| Compound | Space group | Method | Density [g/cm³] | Mean distance to the nearest neighbour [Å] | Lattice constant a [Å] | Lattice constant c [Å] | Mean distance from the Nb site to its 3 nearest neighbours [Å] |
|---|---|---|---|---|---|---|---|
| NbS2H | R3m | r²SCAN+D3(BJ) | 4.383 | 2.218 | 3.324 | 18.77 | 1.919 |